Calculated properties

According to r²SCAN, Mg$_{2}$AgZn$_{3}$ (R$\bar{3}$m) has an interband ε2 (3 eV) of 9.6 and an interband ε2 (5 eV) of 2.0.
At the r²SCAN level, La2RuGa6 (Fm-3m) shows an interband ε2 (0.5 eV) of 48, an interband ε2 (0.75 eV) of 45, an interband ε2 (1 eV) of 21, an interband ε2 (1.25 eV) of 16, an interband ε2 (1.5 eV) of 17 and an interband ε2 (2 eV) of 22.
At the r²SCAN level, V$_{3}$Cu$_{2}$N (P4$_{1}$32) shows an interband ε2 (0.5 eV) of 72, an interband ε2 (0.75 eV) of 50, an interband ε2 (1 eV) of 40, an interband ε2 (1.25 eV) of 37, an interband ε2 (1.5 eV) of 31 and an interband ε2 (2 eV) of 30.
At the r²SCAN level, CaMg$_{8}$Al$_{4}$ (I4/mmm) shows an interband ε2 (3 eV) of 6.9 and an interband ε2 (5 eV) of 1.8.
At the r²SCAN level, Ru$_{2}$ZnGe (Fm$\bar{3}$m) shows an interband ε2 (3 eV) of 13 and an interband ε2 (5 eV) of 6.9.
At the r²SCAN level, dinickel boride (C2/m) shows an interband ε2 (3 eV) of 11 and an interband ε2 (5 eV) of 8.2.
At the r²SCAN level, BaLaMg$_{2}$Sn$_{2}$ (P$\bar{3}$m1) shows an interband ε2 (0.5 eV) of 23, an interband ε2 (0.75 eV) of 18, an interband ε2 (1 eV) of 13, an interband ε2 (1.25 eV) of 18, an interband ε2 (1.5 eV) of 17 and an interband ε2 (2 eV) of 15.
According to r2SCAN+rVV10, strontium subnitride (P$\bar{3}$m1) has an interband ε2 (0.5 eV) of 0.00, an interband ε2 (0.75 eV) of 0.00, an interband ε2 (1 eV) of 0.00, an interband ε2 (1.25 eV) of 0.00, an interband ε2 (1.5 eV) of 0.60 and an interband ε2 (2 eV) of 3.5.
At the r²SCAN level, MgAg$_{4}$Zn$_{2}$Ga$_{2}$ (C2/m) shows an interband ε2 (3 eV) of 8.3 and an interband ε2 (5 eV) of 2.9.
According to r²SCAN, InGa$_{2}$Sn$_{3}$ (Pn$\bar{3}$m) has an interband ε2 (3 eV) of 14 and an interband ε2 (5 eV) of 2.9.
According to r²SCAN, Sr$_{2}$Pt$_{4}$Al$_{5}$ (Fmmm) has an interband ε2 (0.5 eV) of 56, an interband ε2 (0.75 eV) of 58, an interband ε2 (1 eV) of 39, an interband ε2 (1.25 eV) of 29, an interband ε2 (1.5 eV) of 28 and an interband ε2 (2 eV) of 16.
According to r²SCAN, BaPdAg2In4 (R-3m) has an interband ε2 (3 eV) of 12 and an interband ε2 (5 eV) of 4.4.
At the r²SCAN level, ScTiIrCu (F-43m) shows an interband ε2 (0.5 eV) of 55, an interband ε2 (0.75 eV) of 44, an interband ε2 (1 eV) of 38, an interband ε2 (1.25 eV) of 35, an interband ε2 (1.5 eV) of 19 and an interband ε2 (2 eV) of 15.
At the r2SCAN+rVV10 level, Sr2C2I (P-1) shows an interband ε2 (3 eV) of 1.5 and an interband ε2 (5 eV) of 1.5.
At the r²SCAN level, SmIrGe$_{2}$ (Immm) shows an interband ε2 (0.5 eV) of 47, an interband ε2 (0.75 eV) of 26, an interband ε2 (1 eV) of 27, an interband ε2 (1.25 eV) of 19, an interband ε2 (1.5 eV) of 15 and an interband ε2 (2 eV) of 15.
At the r²SCAN level, Au$_{2}$AlSn (R$\bar{3}$m) shows an interband ε2 (0.5 eV) of 78, an interband ε2 (0.75 eV) of 56, an interband ε2 (1 eV) of 45, an interband ε2 (1.25 eV) of 37, an interband ε2 (1.5 eV) of 32 and an interband ε2 (2 eV) of 25.